When K5As4 (C2/m, no. 12) is calculated with r2SCAN, the unit cell volume (18 atoms) is 580.1 Å³. When Cs4HgNi3F12 (R-3m) is calculated with PET-OMat-S (machine-learned potential), the unit cell volume (hexagonal axes) is 1072 Å³ and the number of formula units Z is 3.